Within DFT (PBE), MnVN2 in R-3m is found to have a conventional cell volume (hexagonal axes) of 104.7 Å³, a number of formula units Z of 3 and a volume per atom of 8.729 Å³.
Within r2SCAN meta-GGA, Ba5Ta2W2O13 in Cmcm is found to have a conventional cell volume (Z = 4) of 1265 Å³.
B2NP in R3m was studied in DFT (PBE), where its conventional cell volume (hexagonal axes, 12 atoms) equals 107.4 Å³ and its volume per atom equals 8.950 Å³.
Within r2SCAN+rVV10, zinc thioaluminate in P2_1/m is found to have a conventional cell volume of 275.4 Å³ and a number of atoms in the cell of 14.
C14 TiCr2 was studied in B3LYP, where its conventional cell volume (Z = 4) equals 162.8 Å³.
Within r2SCAN meta-GGA, CsKC2 in Pnma is found to have a conventional cell volume of 436.0 Å³, a number of atoms in the cell of 16 and a volume per atom of 27.25 Å³.
Within MACE-MPA-0 (machine-learned potential), YAuSn in P63mc is found to have a conventional cell volume of 144.3 Å³ and a number of formula units Z of 2.
pyrite iron disulfide in Pa-3 was studied in revPBE, where its conventional cell volume equals 160.4 Å³ and its number of atoms in the cell equals 12.
Within DFT (PBEsol), C15 TaV2 in Fd-3m is found to have a conventional cell volume (Z = 8) of 350.4 Å³.
TaSi3Ge4 in R3m was studied in DFT (PBEsol), where its conventional cell volume (hexagonal axes) equals 526.5 Å³ and its number of formula units Z equals 3.
Within HSE06 hybrid DFT, TiMoCu in P4/nmm is found to have a conventional cell volume (Z = 2) of 86.98 Å³.
Within r2SCAN+SOC, ScSbSe in P4/nmm is found to have a conventional cell volume (6 atoms) of 146.1 Å³.
Cd3Cu in Pmm2 was studied in DFT-LDA, where its conventional cell volume (4 atoms) equals 69.33 Å³.
Hg2WSe2 in R3m was studied in HSEsol, where its conventional cell volume (hexagonal axes, 15 atoms) equals 338.0 Å³.
Within DFT (PBEsol), BaPtCd in P-6m2 is found to have a conventional cell volume (Z = 1) of 83.47 Å³ and a volume per atom of 27.82 Å³.
ZrCoSn in F-43m was studied in r2SCAN meta-GGA, where its conventional cell volume equals 233.4 Å³ and its number of atoms in the cell equals 12.